{"compound": "ordered Mg0.5Hg0.25Cd0.25S", "space_group": "I-42m", "system": "Cd-site In", "method": "r2SCAN with HSE06 band edges", "charge-state transition level (0/+1) referenced to the VBM [eV]": 2.55, "donor ionization energy (0/+1) [eV]": 0.04}